* a-Se₇₁Sb₂₉: r2SCAN+rVV10 (remark: this method failed its lab check; its conductivities tend to be low) thermal conductivity (Allen-Feldman, 600 K) 0.153 W/(m·K)
* ordered Rb₀.₅Li₀.₅GaBr₄ (No. 148): r2SCAN+rVV10 convex hull distance ΔE_hull 1 meV/atom, energy of cohesion 2.99 eV per atom, mass density 4.04 g/cm3